Simulation summary

Formula	Space group	Method	Result
Sc2Co2Sn	Immm	r²SCAN+SOC	Co orbital moment for magnetization along the b axis 0.065 Bohr magnetons
CoMnSe4	P2/m	r²SCAN+SOC	Co orbital moment for magnetization along the b axis 0.022 Bohr magnetons; μ_orb of Co (spins ∥ [−0.04 0 1]) 0.015 Bohr magnetons
Zr4CoCu	P4/mmm	r²SCAN+SOC	orbital magnetic moment of cobalt with spins along c 0.049 Bohr magnetons; orbital moment per Co atom (M ∥ a) 0.057 Bohr magnetons
Y2CoAgC	P4/mmm	r²SCAN+SOC	orbital magnetic moment of cobalt with spins along c 0.059 Bohr magnetons
spinel cadmium selenochromite	-	r²SCAN+SOC	orbital moment per Cr atom (M ∥ a) -0.005 Bohr magnetons; orbital moment per Se atom (M ∥ a) 0.003 Bohr magnetons
FeCr8	I4/mmm, tetragonal	r²SCAN+SOC	orbital magnetic moment of iron with spins along c 0.033 Bohr magnetons; orbital moment per Fe atom (M ∥ a) 0.034 Bohr magnetons
Ir2RhMn	I4/mmm, tetragonal	r²SCAN+SOC	orbital moment per Mn atom (M ∥ a) 0.059 Bohr magnetons; orbital moment per Rh atom (M ∥ a) -0.040 Bohr magnetons
CrMnRh2	P4/mmm	r²SCAN+SOC	orbital moment per Rh atom (M ∥ a) 0.005 Bohr magnetons
Rh4Mn3Nb	P4/mmm, tetragonal	r²SCAN+SOC	orbital magnetic moment of niobium with spins along c 0.000 Bohr magnetons; orbital moment per Nb atom (M ∥ a) -0.003 Bohr magnetons
Nb2Fe3Zn	P63/mmc	r²SCAN+SOC	orbital magnetic moment of niobium with spins along c -0.009 Bohr magnetons; orbital moment per Nb atom (M ∥ a) -0.007 Bohr magnetons
GaIrMnV	I-4m2, tetragonal	r²SCAN+SOC	orbital magnetic moment of vanadium with spins along c 0.004 Bohr magnetons
Al2AgCo	P4/mmm, tetragonal	r²SCAN+SOC	orbital magnetic moment of cobalt with spins along c 0.022 Bohr magnetons